Sc2La2SrO7 (I4/mmm) was studied in derived from a search for surface states (r2SCAN) (remark: may differ on a face or cut of like energy), where its surface band gap as a percentage of the bulk gap at the semi-local level equals 96 %.